According to r²SCAN, B2 HoAu (remark: 4f levels left out) has an E_hull of 36 meV atom⁻¹, a Fermi-level density of states of 0.46 per eV per atom, a bare electronic specific heat coefficient γ of 2.18 mJ/(mol K²), a mass density of 13.4 g/cm3 and a ΔEf with SOC of -0.963 eV per atom.

According to r²SCAN, Y3RhPt2ZnSn2 (space group Amm2) has an E_hull of 28 meV atom⁻¹, a cohesive energy of the solid of 5.18 eV per atom, a Fermi-level density of states of 0.69 per eV per atom, a bare electronic specific heat coefficient γ of 14.58 mJ/(mol K²), a mass density of 9.46 g/cm3 and a ΔEf with SOC of -1.038 eV per atom.

At the r²SCAN level, Fe3ZnGe (space group #166) shows an E_hull of 144 meV atom⁻¹, a cohesive energy of the solid of 3.79 eV per atom, a Fermi-level density of states of 0.54 per eV per atom, a bare electronic specific heat coefficient γ of 6.30 mJ/(mol K²) and a mass density of 7.44 g/cm3.

At the r²SCAN level, Sc3Co2Si4 (space group C2/m) shows an E_hull of 24 meV atom⁻¹, a cohesive energy of the solid of 5.23 eV per atom, a Fermi-level density of states of 0.54 per eV per atom, a bare electronic specific heat coefficient γ of 11.43 mJ/(mol K²) and a mass density of 4.41 g/cm3.

At the r2SCAN+rVV10 level, Ga3Bi2 (space group #167) shows an E_hull of 178 meV atom⁻¹, a cohesive energy of the solid of 2.66 eV per atom, a Fermi-level density of states of 0.34 per eV per atom, a bare electronic specific heat coefficient γ of 4.00 mJ/(mol K²), a mass density of 7.87 g/cm3 and a ΔEf with SOC of 0.196 eV per atom.

According to r²SCAN, SrCdTl2 (space group Fm-3m) has an E_hull of 66 meV atom⁻¹, a cohesive energy of the solid of 2.04 eV per atom, a Fermi-level density of states of 0.36 per eV per atom, a bare electronic specific heat coefficient γ of 3.36 mJ/(mol K²), a mass density of 8.89 g/cm3 and a ΔEf with SOC of -0.322 eV per atom.

According to r²SCAN, Y2CoB6 (space group #55) has an E_hull of 34 meV atom⁻¹, a cohesive energy of the solid of 6.17 eV per atom, a Fermi-level density of states of 0.20 per eV per atom, a bare electronic specific heat coefficient γ of 4.23 mJ/(mol K²) and a mass density of 5.32 g/cm3.

At the r²SCAN level, Fe4CoGa2 (space group #166) shows an E_hull of 64 meV atom⁻¹, a cohesive energy of the solid of 4.25 eV per atom, a Fermi-level density of states of 0.61 per eV per atom, a bare electronic specific heat coefficient γ of 10.01 mJ/(mol K²) and a mass density of 8.26 g/cm3.

According to r²SCAN, HfTi5Zn4 (space group P4/mmm) has an E_hull of 47 meV atom⁻¹, a cohesive energy of the solid of 3.74 eV per atom, a Fermi-level density of states of 0.57 per eV per atom, a bare electronic specific heat coefficient γ of 13.4 mJ/(mol K²), a mass density of 6.97 g/cm3 and a ΔEf with SOC of -0.172 eV per atom.

At the r²SCAN level, Mg5In6Al (space group #71) shows an E_hull of 36 meV atom⁻¹, a cohesive energy of the solid of 2.29 eV per atom, a Fermi-level density of states of 0.36 per eV per atom, a bare electronic specific heat coefficient γ of 10.1 mJ/(mol K²) and a mass density of 5.17 g/cm3.

According to r²SCAN, Zr3As2 (space group #62) has an E_hull of 0.0 meV atom⁻¹, a cohesive energy of the solid of 5.76 eV per atom, a Fermi-level density of states of 0.52 per eV per atom, a bare electronic specific heat coefficient γ of 6.10 mJ/(mol K²) and a mass density of 6.96 g/cm3.

According to r²SCAN, Mg3Pd (space group #63) has an E_hull of 35 meV atom⁻¹, a cohesive energy of the solid of 2.69 eV per atom, a Fermi-level density of states of 0.35 per eV per atom, a bare electronic specific heat coefficient γ of 3.28 mJ/(mol K²) and a mass density of 3.78 g/cm3.